First-principles data

USeCl (P-1) by r2SCAN+rVV10 -> magnetic moment 1.0 μB/atom
Mg6VO8 (I4/mmm) by r2SCAN+U -> cell volume per atom 10 Å³/atom